Q: What does PBEsol+DMFT at 600 K with J = 0.44 eV and a fixed double counting give for Co2N (dicobalt nitride) (space group Cmmm) (j: 0.44, double counting: fixed, bands: pbesol, kelvin: 600)?
A: The magnetic ions' share of the states at the poorer edge of the gap by DMFT, taken as 0 if there is no gap or a wide band sets it is 0.00 %.

Q: What does PBEsol+DMFT at 600 K with a fixed double counting give for monoclinic NiCo2Se4?
A: The magnetic ions' share of the states at the poorer edge of the gap by DMFT, taken as 0 if there is no gap or a wide band sets it is 0.00 %.

Task: estimate the r2SCAN+DMFT at 600 K with a fixed double counting result for FeCd (space group P6/mmm).
Answer: magnetic ions' share of the states at the poorer edge of the gap by DMFT, taken as 0 if there is no gap or a wide band sets it 0.00 % and mean lasting moment of the Fe atoms by DMFT 2.14 μB

Q: What does PBEsol+DMFT at 600 K with U = 2.5 eV, J = 0.51 eV and a fixed double counting give for Nb6Mo5Rh (space group Immm) (u: 2.5, j: 0.51, double counting: fixed, kelvin: 600)?
A: The magnetic ions' share of the states at the poorer edge of the gap by DMFT, taken as 0 if there is no gap or a wide band sets it is 0.00 %.

Q: What does PBEsol+DMFT at 600 K with no U on the anions give for pyrochlore Mn2In2O7 (double counting: following, bands: pbesol, kelvin: 600)?
A: The magnetic ions' share of the states at the poorer edge of the gap by DMFT, taken as 0 if there is no gap or a wide band sets it is 39 %.

Task: estimate the r2SCAN+DMFT at 600 K with a fixed double counting result for MoCr4 (space group I4/m) (double counting: fixed, kelvin: 600).
Answer: magnetic ions' share of the states at the poorer edge of the gap by DMFT, taken as 0 if there is no gap or a wide band sets it 0.00 %

Q: What does r2SCAN+DMFT at 600 K with a fixed double counting give for Mn5GeB2 (space group I4/mcm) (double counting: fixed, kelvin: 600)?
A: The magnetic ions' share of the states at the poorer edge of the gap by DMFT, taken as 0 if there is no gap or a wide band sets it is 0.00 %.

Q: What does PBEsol+DMFT at 600 K with a fixed double counting give for Mn2Sn3Si4 (space group I4/mmm) (double counting: fixed, bands: pbesol, kelvin: 600)?
A: The magnetic ions' share of the states at the poorer edge of the gap by DMFT, taken as 0 if there is no gap or a wide band sets it is 0.00 %.

Task: estimate the PBEsol+DMFT at 600 K with a fixed double counting result for Ni6PtGa (space group P4/mmm) (double counting: fixed, bands: pbesol, kelvin: 600).
Answer: magnetic ions' share of the states at the poorer edge of the gap by DMFT, taken as 0 if there is no gap or a wide band sets it 0.00 %

Task: estimate the PBEsol+DMFT at 600 K result for CuSiO3 (copper(II) metasilicate) (space group Cmc21).
Answer: magnetic ions' share of the states at the poorer edge of the gap by DMFT, taken as 0 if there is no gap or a wide band sets it 44 %

Task: estimate the r2SCAN+DMFT at 600 K with a fixed double counting result for NbCoB (space group P-62m) (double counting: fixed, kelvin: 600).
Answer: magnetic ions' share of the states at the poorer edge of the gap by DMFT, taken as 0 if there is no gap or a wide band sets it 0.00 %

Task: estimate the r2SCAN+DMFT at 600 K with a fixed double counting result for CoPd5Te (space group P4/mmm) (double counting: fixed, bands: r2scan, kelvin: 600).
Answer: magnetic ions' share of the states at the poorer edge of the gap by DMFT, taken as 0 if there is no gap or a wide band sets it 0.00 %